Within DFT-r2SCAN, amorphous Al0.5Hf0.5O1.5N0.17 on 4H-SiC (remark: a learned potential made the glass) is found to have an insulator density of 6.534 g/cm³ and an insulator's optical permittivity of 3.666.

an amorphous La2Si2O7/4H-SiC gate stack was studied in DFT-r2SCAN (remark: a learned potential made the glass), where its insulator density equals 4.48 g/cm³ and its insulator's optical permittivity equals 3.16.

Within DFT-r2SCAN, amorphous Nd0.6Sc0.4O1.5 on 4H-SiC (remark: a learned potential made the glass) is found to have an insulator density of 5.557 g/cm³ and an insulator's optical permittivity of 4.064.